Computed values

Y4AsSe3 (space group I4/mmm) by r²SCAN+rVV10 -> bulk modulus 85 GPa